{"formula": "Y2CF", "sg": "R-3m", "xc": "PET-MAD-S 1.6 (machine-learned potential)", "volume of the conventional unit cell (hexagonal axes) [Å³]": 198.2, "number of formula units Z": 3, "volume per atom [Å³]": 16.52}
{"formula": "InAlN2", "sg": "P3m1", "xc": "PBEsol", "volume of the unit cell [Å³]": 206.5, "number of formula units Z": 4, "volume per atom [Å³]": 12.91}
{"formula": "C12H8AuN5O3", "sg": "C2", "xc": "r2SCAN+D3(BJ)", "unit-cell volume [Å³]": 653.2, "number of atoms in the cell": 58, "volume per atom [Å³]": 11.26}
{"formula": "CsZr6Te2", "sg": "I4/mmm", "xc": "PBEsol", "unit cell volume [Å³]": 459.0, "number of formula units Z": 2}
{"formula": "Li2AgSO4F", "sg": "P-42m", "xc": "r2SCAN", "unit cell volume [Å³]": 106.4, "number of formula units Z": 1}
{"formula": "Mg3Ni2Pd", "sg": "P4/mmm, No. 123", "xc": "r2SCAN", "unit cell volume [Å³]": 86.40, "number of atoms in the cell": 6}
{"formula": "CdMg2STe2", "sg": "C222, No. 21", "xc": "SOGGA", "conventional cell volume (12 atoms) [Å³]": 313.6, "volume per atom [Å³]": 26.13}
{"formula": "YPb2TaO6", "sg": "Amm2, No. 38", "xc": "r2SCAN+rVV10", "unit cell volume (Z = 2) [Å³]": 306.9}
{"formula": "CdCr2Te3", "sg": "I-4m2, No. 119", "xc": "r2SCAN+rVV10", "volume of the unit cell [Å³]": 376.9, "number of formula units Z": 2, "volume per atom [Å³]": 31.41}
{"formula": "Cs2Cd2PBi", "sg": "P4mm, No. 99", "xc": "PBEsol", "cell volume (6 atoms) [Å³]": 196.8}
{"formula": "Ca2Mg3Rh", "sg": "R-3m, No. 166", "xc": "r2SCAN", "unit cell volume (hexagonal axes, Z = 3) [Å³]": 427.9, "volume per atom [Å³]": 23.77}
{"formula": "ReFe6B3", "sg": "P6_3mc, No. 186", "xc": "r2SCAN", "unit-cell volume [Å³]": 200.8, "number of atoms in the cell": 20}
{"formula": "Cs3CrTe3", "sg": "P6_3/mcm, No. 193", "xc": "r2SCAN", "unit cell volume [Å³]": 657.7, "number of formula units Z": 2}
{"formula": "NaLi(BF4)2", "sg": "Pmma, No. 51", "xc": "r2SCAN", "cell volume V [Å³]": 276.0, "number of atoms in the cell": 24, "volume per atom [Å³]": 11.50}
{"formula": "ScZn2", "sg": "P6/mmm, No. 191", "xc": "BEEF-vdW", "volume of the conventional unit cell [Å³]": 53.30, "number of atoms in the cell": 3}
{"formula": "ZnAlSbSe", "sg": "R3m", "xc": "optPBE-vdW", "unit cell volume (hexagonal axes, 12 atoms) [Å³]": 329.1}
{"formula": "AlGaTe5", "sg": "I-4, No. 82", "xc": "vdW-DF-C09", "volume of the conventional unit cell (14 atoms) [Å³]": 431.8}
{"formula": "AlSiO3", "sg": "P-31m, No. 162", "xc": "HSE06", "volume of the unit cell [Å³]": 107.3, "number of atoms in the cell": 10}
{"formula": "AlSiCN", "sg": "P3m1", "xc": "r2SCAN", "conventional cell volume [Å³]": 41.56, "number of atoms in the cell": 4}
{"formula": "Cs12HfSiTe2F16", "sg": "P4/mmm, No. 123", "xc": "r2SCAN+rVV10", "unit cell volume [Å³]": 813.8, "number of atoms in the cell": 32}
{"formula": "delafossite CuScO2", "sg": "R-3m, No. 166", "xc": "SevenNet-0 (machine-learned potential)", "conventional cell volume (hexagonal axes) [Å³]": 156.6, "number of atoms in the cell": 12}
{"formula": "Pd5AgZn4", "sg": "P4/mmm, No. 123", "xc": "r2SCAN", "conventional cell volume [Å³]": 143.3, "number of atoms in the cell": 10}
{"formula": "RbBaPO4", "sg": "Pnma, No. 62", "xc": "HSEsol", "unit cell volume (Z = 4) [Å³]": 439.3}
{"formula": "Hg2NCl", "sg": "P6_3/mmc, No. 194", "xc": "PET-OMat-S (machine-learned potential)", "cell volume [Å³]": 446.0, "number of formula units Z": 4}